Simulation summary

| Compound | Space group | Theory | Binding energy Eb of the Frohlich hole polaron [meV] | Electron Fröhlich polaron binding energy [meV] |
|---|---|---|---|---|
| Zn2SeS | R3m | DFT-r2SCAN | 33 | 17 |